First-principles data

Ag6MgBr8 (Fm-3m); r2SCAN+rVV10; electron DOS effective mass 0.23 m₀; effective density of states at the conduction band edge at room temperature 2.8e+18 per cm³; energy distance from the lowest conduction band to the next 0.69 eV; mh 0.74 m₀; density of states effective mass of holes 2.4 m₀; Nv at room temperature 9.5e+19 per cm³
Y3CBi (Cmmm); r²SCAN; interband ε2 at 0.5 eV 25; interband ε2 at 0.75 eV 22; interband ε2 at 1 eV 17; interband ε2 at 1.25 eV 12; interband ε2 at 1.5 eV 13; interband ε2 at 2 eV 12
K2SrOsO5 (Immm); r²SCAN; closest Os–O contact distance 1.91 angstrom; closest K–O contact distance 2.67 angstrom; closest Sr–O contact distance 2.75 angstrom
ordered RbAgSe0.5Te0.5 (P-6m2), ε_biax = -3% in the (10-10) plane; HSE; lowest zone-center optical phonon frequency (negative if imaginary) 39.44 cm-1
Y2AlGe (Amm2); r²SCAN; ρλ along the worst axis 147 ×10⁻¹⁶ Ω m²
InGa14Bi (Amm2); r²SCAN; orbital-resolved DOS at EF for In 5s (eV⁻¹ per In atom) 0.12; orbital-resolved DOS at EF for In 5p (eV⁻¹ per In atom) 0.32; orbital-resolved DOS at EF for Ga 4s (eV⁻¹ per Ga atom) 0.097; orbital-resolved DOS at EF for Ga 4p (eV⁻¹ per Ga atom) 0.29; orbital-resolved DOS at EF for Bi 6s (eV⁻¹ per Bi atom) 0.048; orbital-resolved DOS at EF for Bi 6p (eV⁻¹ per Bi atom) 0.39
monoclinic Cu2SiSe3(010) grown on monoclinic Lu2WO6(001); r2SCAN+rVV10 with HSE06 band edges; valence-band edge of Cu2SiSe3 above that of Lu2WO6 3.23 eV; conduction-band edge of Cu2SiSe3 above that of Lu2WO6 -0.10 eV
C15H12N2OS (P-1); r2SCAN+rVV10 shifted to the HSE06 gap; calculated absorption edge offset above Eg 0.38 eV; direct absorption onset at α = 10 μm⁻¹ 2.74 eV; α at 589 nm (direct transitions only) 0.00 per μm; theoretical maximum power conversion efficiency of a 0.5 μm thick solar cell from direct absorption 5.2 %